[r2SCAN+rVV10] LiTl5Ag4S10 in C2/m, neutral Ag vacancy: change in net magnetic moment per vacancy = 0.00 Bohr magnetons
[DFT (r2SCAN)] FeTaO4 in I41md, neutral v_O defect: change in net magnetic moment per vacancy = 0.70 Bohr magnetons
[DFT (r2SCAN)] Ti25Mo5N29 in P4, neutral v_N defect: change in net magnetic moment per vacancy = 0.00 Bohr magnetons
[r2SCAN+rVV10] MgCd3Se4 in Pmn21, neutral v_Se defect: change in net magnetic moment per vacancy = 0.00 Bohr magnetons
[DFT (r2SCAN)] KSr7Ir4Ta4O24 in R3, neutral v_O defect: change in net magnetic moment per vacancy = 1.1 Bohr magnetons
[DFT (r2SCAN)] Y5Sn3 in P63/mcm, neutral v_Y defect: change in net magnetic moment per vacancy = 0.00 Bohr magnetons
[DFT (r2SCAN)] Mg2Mn2Ta2O9 in P-3c1, neutral O vacancy: change in net magnetic moment per vacancy = 0.00 Bohr magnetons
[DFT (r2SCAN)] NaCaLa4Pt6As6 in R-3, neutral v_La defect: change in net magnetic moment per vacancy = 0.00 Bohr magnetons